Calculated properties

Crystal	Symmetry	Functional	Remark	Result
potassium gold protactinium telluride (K2Au2PaTe4)	C2/m	r²SCAN+rVV10	-	cell volume (Z = 2) 584.1 Å³; volume per atom 32.45 Å³
stannite-type Cu2ZnGeS4	-	DFT (PBEsol)	-	volume of the conventional unit cell 290.8 Å³; number of atoms in the cell 16; volume per atom 18.18 Å³
B2CSe	I-42d	mBEEF	-	volume of the conventional unit cell (Z = 4) 155.3 Å³
intermetallic Ir4PtAl5	P4/mmm	PET-MAD-S 1.6 (machine-learned potential)	doubtful: it relaxed to a cell whose proportions differ from the given one's by over 8%	cell volume (Z = 1) 136.7 Å³
intermetallic AlCu	P-6m2	DFT (PBEsol)	-	cell volume (2 atoms) 26.51 Å³
Zn2CdHg2Se2Te3	P1	DFT (PBEsol)	-	unit-cell volume 587.4 Å³; number of formula units Z 2
indium gallium antimonide (InGa3Sb4)	P-43m	revTPSS	-	unit cell volume 243.0 Å³; number of formula units Z 1
Cs2YAsSe	P-6m2	DFT (PBEsol)	-	unit-cell volume 213.1 Å³; number of formula units Z 1; volume per atom 42.62 Å³
intermetallic Cd7Al	Fm-3m	PBEsol+D3(BJ)-ATM	-	unit cell volume (Z = 4) 629.6 Å³
intermetallic TiPtPd2	P4/mmm	vdW-DF2	-	conventional cell volume 66.05 Å³; number of atoms in the cell 4
Mg4SiGeO8	P3m1	PBEsol0	-	volume of the unit cell (14 atoms) 146.9 Å³
intermetallic BaSr2Zn	P4mm	PET-OMAD-S (machine-learned potential)	-	volume of the unit cell 165.3 Å³; number of atoms in the cell 4
intermetallic RhCuAl4	C2/m	r²SCAN+rVV10	-	volume of the conventional unit cell 167.3 Å³; number of atoms in the cell 12
potassium thallium ruthenium fluoride (K2TlRuF6)	Fm-3m	DFT (PBE)	-	unit-cell volume (Z = 4) 784.8 Å³; volume per atom 19.62 Å³
AlMnSb2O8	Cmmm	DFT (PBEsol)	-	unit-cell volume 256.8 Å³; number of atoms in the cell 24
zirconium niobium copper silicide (ZrNbCu2Si4)	P4mm	DFT (r2SCAN)	-	volume of the conventional unit cell 117.6 Å³; number of formula units Z 1
Ga3BN2P2	Pm	DFT (PBEsol)	-	unit-cell volume (Z = 1) 107.9 Å³; volume per atom 13.49 Å³
barium vanadium oxide (Ba2V2O7)	C2/m	DFT (r2SCAN)	-	cell volume V (Z = 2) 403.7 Å³
Ag12PdAu3Te6Cl2	R32	r²SCAN+rVV10	-	unit cell volume (hexagonal axes) 1608 Å³; number of atoms in the cell 72
CaPt3P	P4/nmm	DFT (r2SCAN)	-	conventional cell volume 176.0 Å³; number of atoms in the cell 10
LiNpSeS	R3m	DFT (r2SCAN)	-	volume of the unit cell (hexagonal axes) 278.9 Å³; number of formula units Z 3
Er3CuSiS7	P63	r²SCAN+rVV10	-	cell volume 463.2 Å³; number of formula units Z 2
Li2ZrO3	Cmmm	hybrid DFT (HSE06)	-	unit cell volume 128.3 Å³; number of formula units Z 2; volume per atom 10.69 Å³
Mg2CuAl	P63/mmc	DFT (r2SCAN)	-	unit-cell volume 138.6 Å³; number of atoms in the cell 8